DFT results

Calculations on RuZnCuO<sub>4</sub> in Imma with r2SCAN+U yield a copper 3d occupation number per atom of 9.2, an occupied Cu 3d band center relative to the valence band maximum of -4.27 eV, a zinc 3d occupation number per atom of 9.9, an occupied Zn 3d band center relative to the valence band maximum of -6.10 eV, a ruthenium 4d occupation number per atom of 5.9 and an occupied Ru 4d band center relative to the valence band maximum of -3.91 eV.
Calculations on Ca3Ag2Au9 in Immm with r2SCAN yield an ε<sub>2</sub>^inter(3 eV) of 6.9 and an ε<sub>2</sub>^inter(5 eV) of 4.6.
With r2SCAN, we obtain for a (111)-oriented surface of ordered W<sub>0.75</sub>Mo<sub>0.25</sub> in Fm-3m (Mo-terminated, with W beneath) a work function φ of 4.1 eV.
With r2SCAN+rVV10, we obtain for 2H-tungsten telluride in P6<sub>3</sub>/mmc (temp. 600 K) a median heat-carrier speed in the least thermally conductive direction of 0.88 km s⁻¹ and a median relaxation time of heat-carrying phonons along the lowest-κ direction of 64 ps.
Calculations on ordered In<sub>0.25</sub>Ga<sub>0.75</sub>P<sub>0.5</sub>As<sub>0.5</sub> in Cm with MACE-MPA-0+D3(BJ) (machine-learned potential) yield an average volume per atom of 23 Å³ per atom.
With HSE06, we obtain for pseudowollastonite-type strontium metasilicate (ε_[010] = -1.2%, uniaxial) a computed E<sub>gap</sub> of 6.4 eV.
Calculations on Bi4Te5Se in C2/m with r2SCAN+rVV10 yield a C<sub>11</sub> of 58.8 GPa, a C<sub>12</sub> of 13.9 GPa, a C<sub>13</sub> of 15.0 GPa, a C<sub>22</sub> of 71.3 GPa, a C<sub>23</sub> of 26.8 GPa and a C<sub>33</sub> of 49.3 GPa.
With r2SCAN+rVV10, we obtain for SnCu<sub>3</sub>O<sub>4</sub> in Pnnm a crystal density of 6.28 g cm⁻³, a formation energy ΔE<sub>cp</sub> relative to the most competing phases of 66 meV atom⁻¹ and an atomisation energy per atom of 4.48 eV/atom.
Calculations on the 193Ir Mössbauer spectrum of V2Rh3Ir3 in P-6m2 with r2SCAN yield a δ<sub>IS</sub> (Ir, rel. to Ir metal) of 0.95 mm/s.
With r2SCAN, we obtain for Rh<sub>2</sub>Pb<sub>2</sub>O<sub>7</sub> in Fd-3m a CBM effective mass of 1.90 m_0.
Calculations on a GaSb/In<sub>0.6875</sub>Al<sub>0.3125</sub>As<sub>0.9375</sub>Sb<sub>0.0625</sub> heterostructure on GaSb(001) with HSE06+SOC yield a conduction band lineup (In<sub>0.6875</sub>Al<sub>0.3125</sub>As<sub>0.9375</sub>Sb<sub>0.0625</sub> measured from GaSb) of -0.509 eV, a valence band lineup (GaSb measured from In<sub>0.6875</sub>Al<sub>0.3125</sub>As<sub>0.9375</sub>Sb<sub>0.0625</sub>) of 0.552 eV, a computed band gap of GaSb of 0.589 eV and a computed band gap of In<sub>0.6875</sub>Al<sub>0.3125</sub>As<sub>0.9375</sub>Sb<sub>0.0625</sub> of 0.632 eV.
With optB86b-vdW, we obtain for MnMg<sub>2</sub>PN<sub>4</sub> in Fmm2 (remark: doubtful: the gap is so narrow that the bands may be crossed or inverted) a computed E<sub>gap</sub> of 0.1 eV.
Calculations on Cs2KYNb2O8 in P3m1 with PBEsol (remark: doubtful: the cell and its end members may not have kept one structure) yield a mixing energy relative to K<sub>3</sub>YNb<sub>2</sub>O<sub>8</sub> and Cs<sub>3</sub>YNb<sub>2</sub>O<sub>8</sub> in the P-3m1 structure of -0.721 meV atom⁻¹.
Calculations on SnGaF<sub>7</sub> in P2<sub>1</sub> with r2SCAN+rVV10 yield an E<sub>f</sub> of -2.8 eV/atom.
Calculations on Ba2ZnUO6 in Fm-3m with r2SCAN yield a B<sub>0</sub> of 122 GPa.
With r2SCAN+U, we obtain for NiMgO<sub>2</sub> in R-3m (temp. 300 K) a lattice contribution to the thermal conductivity along a within one grain of size 100 nm of 17 W/(m K), a lattice contribution to the thermal conductivity along b within one grain of size 100 nm of 17 W/(m K) and a single-grain lattice thermal conductivity κ<sub>l</sub> (c axis, 100 nm grain) of 11 W/(m K).